DFT results

formula  space group  theory  result
vacancy-ordered double perovskite K2PdCl6  Fm-3m  r2SCAN  cell volume (36 atoms) 929.5 Å³
triclinic CaMoO6Se  P-1, no. 2  r2SCAN  cell volume 477.4 Å³; number of formula units Z 4
hexagonal FeGe  P6/mmm  r2SCAN  cell volume (Z = 3) 88.02 Å³
tetragonal O8Ta3V  I-42m, no. 121  HSE06  cell volume (24 atoms) 246.6 Å³